Calculated properties

Task: estimate the r2SCAN result for Ac2Ag2In [Cmmm].
Answer: energy above hull (E_hull) 15 meV/atom, crystal binding energy relative to isolated atoms 3.46 eV per atom, N(E_F) 0.59 per eV per atom, band-structure Sommerfeld coefficient γ_band 7.00 mJ/(mol K²), crystal density 8.79 g cm⁻³ and formation energy with SOC -0.424 eV per atom

Q: What does r2SCAN give for MgGaON [Pca21]?
A: The entropy of lattice vibrations at 50 K is 2.0 J/(mol K), the entropy of lattice vibrations at 100 K is 11.6 J/(mol K), the entropy of lattice vibrations at 200 K is 37.6 J/(mol K), the entropy of lattice vibrations at 298 K is 62.4 J/(mol K), the entropy of lattice vibrations at 600 K is 120.4 J/(mol K) and the entropy of lattice vibrations at 1000 K is 168.4 J/(mol K).

Q: What does PBEsol+DMFT give for Co2AgCu [P4mm]?
A: The γ_el is 73.44 mJ/(mol K²).

Q: What does r2SCAN give for CuAsTeO6 [P-31c]?
A: The entropy of lattice vibrations at 50 K is 18.0 J/(mol K), the entropy of lattice vibrations at 100 K is 51.3 J/(mol K), the entropy of lattice vibrations at 200 K is 117.9 J/(mol K), the entropy of lattice vibrations at 298 K is 177.3 J/(mol K), the entropy of lattice vibrations at 600 K is 310.5 J/(mol K) and the entropy of lattice vibrations at 1000 K is 419.4 J/(mol K).

Q: What does r2SCAN give for Zr5Zn [C2/m]?
A: The energy above hull (E_hull) is 72 meV/atom, the crystal binding energy relative to isolated atoms is 5.02 eV per atom, the N(E_F) is 1.02 per eV per atom, the band-structure Sommerfeld coefficient γ_band is 14.46 mJ/(mol K²) and the crystal density is 6.73 g cm⁻³.

Q: What does r2SCAN give for BaFe2P2 [I4/mmm]?
A: The entropy of lattice vibrations at 50 K is 15.0 J/(mol K), the entropy of lattice vibrations at 100 K is 47.5 J/(mol K), the entropy of lattice vibrations at 200 K is 106.5 J/(mol K), the entropy of lattice vibrations at 298 K is 149.5 J/(mol K), the entropy of lattice vibrations at 600 K is 232.0 J/(mol K) and the entropy of lattice vibrations at 1000 K is 295.0 J/(mol K).

Q: What does r2SCAN+rVV10 give for La4P2SeBr [P2/m]?
A: The energy above hull (E_hull) is 0.0 meV/atom, the crystal binding energy relative to isolated atoms is 5.51 eV per atom, the N(E_F) is 0.43 per eV per atom, the band-structure Sommerfeld coefficient γ_band is 8.08 mJ/(mol K²) and the crystal density is 5.74 g cm⁻³.

Task: estimate the r2SCAN result for RhPt3 [Pm-3m].
Answer: energy above hull (E_hull) 10 meV/atom, crystal binding energy relative to isolated atoms 5.64 eV per atom, N(E_F) 1.39 per eV per atom, band-structure Sommerfeld coefficient γ_band 13.08 mJ/(mol K²), crystal density 19.08 g cm⁻³ and formation energy with SOC -0.023 eV per atom